First-principles data

Crystal, Space group, Method, Result
monoclinic Sc3Co2Si4, No. 12, DFT (r2SCAN), worst-axis ρ0λ 36.6 ×10⁻¹⁶ Ω m²
tetragonal ordered SrBr1.6Cl0.4, No. 85, r2SCAN+rVV10, heat of formation -2.54 eV per atom